DFT results

When SiO2 in C2/m is calculated with r2SCAN+rVV10, the E_f is -3.01 eV atom⁻¹. In the lab, SiO2 (phase not stated) shows a formation enthalpy of -3.147 eV/atom (298 K, crystalline).
We ran r2SCAN on SrPdZn2Ge in Imm2, orthorhombic and found that its E_f is -0.50 eV atom⁻¹.
We ran LDA on Sr5Ca3Ni2S12 in R32 (remark: doubtful: it includes the strain energy of another functional's geometry) and found that its E_f is -1.75 eV atom⁻¹.
We ran PET-OMat-S (machine-learned potential) on Cs2Fe4SbP3 in Amm2, orthorhombic and found that its E_f is -0.36 eV atom⁻¹.